Simulation summary

Formula & Space group & Case & Functional & Result \\
\hline
NiBi2 & C2/m, #12 & under 1 GPa & PBEsol & lowest optical phonon frequency at Γ (imaginary shown as negative) 59.29 cm-1 \\
Hf5Ru3 & P4/mmm, #123 & - & HSE06 & lowest optical phonon frequency at Γ (imaginary shown as negative) 52.00 cm-1 \\
ZrTa2Ir2Ga2 & R-3m, #166 & - & PBEsol & lowest optical phonon frequency at Γ (imaginary shown as negative) 86.52 cm-1 \\
monoclinic WO3 & P21/c, #14 & uniaxial strain ∥ [100]: -3%, transverse dimensions constant & PET-OMat-S (machine-learned potential) & lowest optical phonon frequency at Γ (imaginary shown as negative) 34.48 cm-1 \\
W2TiMoSe8 & P3m1, #156 & - & r²SCAN+rVV10 & lowest optical phonon frequency at Γ (imaginary shown as negative) 15.17 cm-1 \\
B2PAs & Pmc21 & +1.2% biaxial strain in the (001) plane & PET-OMat-S (machine-learned potential) & lowest optical phonon frequency at Γ (imaginary shown as negative) 137.8 cm-1 \\
RbK2NaCl4 & P2/m, #10 & - & r2SCAN & lowest optical phonon frequency at Γ (imaginary shown as negative) 52.80 cm-1; average electronic part of the relative permittivity 2.286; mean long-wavelength refractive index 1.512 \\
KRhSe2 & R3m, #160 & (0001) plane strained biaxially by -1.5% & PET-OMAD-S (machine-learned potential) & lowest optical phonon frequency at Γ (imaginary shown as negative) 97.37 cm-1 \\
CuAgZnSiSTe3 & P1, #1 & (001) plane strained biaxially by -0.8% & MACE-MPA-0 (machine-learned potential) & lowest optical phonon frequency at Γ (imaginary shown as negative) 45.21 cm-1 \\
Sr2ScTaO6 & P4/mmm, #123 & constrained to the Ba2ScTaO6 lattice & HSE06 & lowest optical phonon frequency at Γ (imaginary shown as negative) -115.9 cm-1 \\
Zn4Cu & I4/mmm, #139 & - & PBEsol & lowest optical phonon frequency at Γ (imaginary shown as negative) 72.26 cm-1 \\
Al6Si5 & R-3c & -2.4% biaxial strain in the (0001) plane & MACE-MPA-0 (machine-learned potential) & lowest optical phonon frequency at Γ (imaginary shown as negative) 62.21 cm-1 \\
Ag2CuPS4 & I-4, #82 & - & PBEsol & lowest optical phonon frequency at Γ (imaginary shown as negative) 18.47 cm-1 \\
YTiGe & P4/nmm, #129 & - & PET-OMAD-S (machine-learned potential) & lowest optical phonon frequency at Γ (imaginary shown as negative) 99.83 cm-1 \\
monoclinic BaBiO3 & C2/m, #12 & +2% biaxial strain parallel to (001), zero out-of-plane strain & SevenNet-l3i5 (machine-learned potential) & lowest optical phonon frequency at Γ (imaginary shown as negative) 31.83 cm-1 \\
Ta2PtGa3 & R-3m, #166 & constrained to the Ta2PtCu3 lattice & HSE06 & lowest optical phonon frequency at Γ (imaginary shown as negative) 56.37 cm-1 \\